Simulation summary

With r²SCAN+D4, we obtain for Sb₂₂Te₃ (R3) a magnetic moment per formula unit of 0.00 μB. With r²SCAN+U, we obtain for MgMnF₅ (C2/c) a magnetic moment per formula unit of 0.00 μB. With r²SCAN+rVV10, we obtain for Cs₂Sb₂TeS₃ (P1̄) a magnetic moment per formula unit of 0.00 μB. Calculations on Pm₄C₂O (R3̄m) with rev-vdW-DF2 (remark: 4f moments left out) yield a magnetic moment per formula unit of 0.00 μB.